PBEsol predicts that L12-ordered Fe3Pt (-3% biaxial strain in the (111) plane) has a net magnetization of 1.89 Bohr magnetons per atom. Experiment gives unstrained Fe3Pt (Cu3Au (L1_2) type, ordered, Pm-3m) a saturation moment per atom of 2.2 μB (extrapolated to 0 K, magnetization).
r2SCAN predicts that Ba3Au3In8 [Immm] has a volume per atom of 28.0 Å3/atom.
r2SCAN predicts that Na4PdU3N8 [C2/m] has a bandgap (r2SCAN, SOC not included) of 0.75 eV.
r2SCAN predicts that Ag4MgY3 [P4/mmm] has an Y 4d orbital occupancy per atom of 2.3, a mean energy of the filled yttrium 4d states measured from the Fermi level of -1.92 eV, an Ag 4d orbital occupancy per atom of 9.8 and a mean energy of the filled silver 4d states measured from the Fermi level of -5.21 eV.
r2SCAN+U shifted to the HSE06 gap predicts that iron(II) oxide [C2/m] has a theoretical onset–gap separation (E_onset − E_gap) of 1.04 eV, a lowest photon energy with direct absorption coefficient α_dir ≥ 10 μm⁻¹ of 4.30 eV, a direct-transition absorption coefficient α(589 nm) of 0.00 per μm and an ideal solar conversion efficiency of a 0.5 micron thick PV cell without phonon-assisted absorption of 1.9 %.
r2SCAN predicts that B4Ir3La2Ru2 [Fmmm] has a mean ε2 over 800–2500 nm (interband only, no Drude term) of 27.
r2SCAN gives high-temperature monoclinic bismuth phosphate (at 300 K) a heat-carrier mean free path (median) of 19 nm, a median group speed of heat-conducting phonon modes of 2.3 km s⁻¹ and a τ_median of heat-conducting phonons of 7.7 ps.
r2SCAN+rVV10 gives KO8Os2 [P-1] a K 3p orbital occupancy per atom of 6.0, a mean energy of the filled potassium 3p states measured from the Fermi level of -13.44 eV, an Os 5d orbital occupancy per atom of 4.7, a mean energy of the filled osmium 5d states measured from the Fermi level of -8.01 eV, an O 2p orbital occupancy per atom of 4.6 and a mean energy of the filled oxygen 2p states measured from the Fermi level of -5.27 eV.